DFT results

- MgZnMo2O8 [C2/m], window: 700 1400: DFT (r2SCAN) strongest Raman line between 700 and 1400 cm⁻¹ 963 cm⁻¹, scattering efficiency of the strongest Raman line between 700 and 1400 cm⁻¹ 165.3 10⁻⁹ per cm and steradian, scattering efficiency of all the Raman lines between 700 and 1400 cm⁻¹, longitudinal ones aside 452.9 10⁻⁹ per cm and steradian, share of the strongest Raman line between 700 and 1400 cm⁻¹ in the spectrum's area 20 %, highest vibration at Γ, without the longitudinal shift 987 cm⁻¹